Computed values

Task: estimate the r2SCAN with HSE06 band edges result for RhSi on InGaP2(001) (remark: this method failed a lab check: a barrier's change between two contacts on one III–V crystal; this method failed a lab check: a barrier's change between two nitrides or other such compounds on Si or Ge).
Answer: electron barrier 0.89 eV and hole barrier 0.84 eV

Task: estimate the r2SCAN with HSE06 band edges result for the vanadium disilicide/cadmium sulfide (0001) interface (remark: this method failed a lab check: a barrier's change between two contacts on one III–V crystal; this method failed a lab check: a barrier's change between two nitrides or other such compounds on Si or Ge).
Answer: electron barrier -0.15 eV and hole barrier 2.31 eV

Q: What does r2SCAN with HSE06 band edges give for the Y₅Si₃/silicon (111) interface, with interfacial B (remark: this method failed its lab check)?
A: The electron barrier is 0.33 eV and the hole barrier is 0.79 eV.

Q: What does r2SCAN with HSE06 band edges give for the potassium/germanium (100) interface?
A: The electron barrier is 0.815 eV and the hole barrier is -0.162 eV.